First-principles data

Calculations on Ga6TeSe2S3 in #156 with PET-OMat-S+D3(BJ) (machine-learned potential) yield a formation energy of -0.6 eV/atom.
Calculations on La5PbSiO12 in #5 with MACE-MPA-0 (machine-learned potential) yield a formation energy of -3.0 eV/atom.
With r²SCAN, we obtain for MnRhCuSn in #216 a formation energy of -0.3 eV/atom.
With r2SCAN+U+rVV10, we obtain for Rb2InCrBr6 in Fm-3m a formation energy of -1.3 eV/atom.
With r2SCAN+rVV10, we obtain for Cd3Zn5Br16 in #10 a formation energy of -1.0 eV/atom.
Calculations on SrMgCoF6 in #163 with r2SCAN+U yield a formation energy of -3.5 eV/atom.
Calculations on RuAu2O2F4 in #12 with GGA-PBEsol yield a formation energy of -0.8 eV/atom.
With r²SCAN, we obtain for SrCaSn3 in #63 a formation energy of -0.6 eV/atom.
With r²SCAN, we obtain for Ba5Al6 in P-6m2 a formation energy of -0.3 eV/atom.
Calculations on TiRuAuPt in #47 with BEEF-vdW yield a formation energy of -0.4 eV/atom.
Calculations on tetragonal PbTiO3 in P4mm with PBE+D3 yield a formation energy of -2.4 eV/atom. Measurements on PbTiO3 (P4mm) find a formation enthalpy of -286.5 kcal/mol (distorted CaTiO3 type, 298 K).
With r2SCAN+rVV10, we obtain for In3SbS4 in #62 a formation energy of -0.6 eV/atom.
With WC, we obtain for Al5NAs4 in #8 (remark: doubtful: it includes the strain energy of another functional's geometry) a formation energy of -0.5 eV/atom.
With r²SCAN, we obtain for Pb2ZrTiO6 in #38 a formation energy of -2.6 eV/atom.
Calculations on SrPdIO6 in #5 with r²SCAN yield a formation energy of -1.1 eV/atom.
Calculations on PbP6N12H4 in #42 with r²SCAN yield a formation energy of -0.5 eV/atom.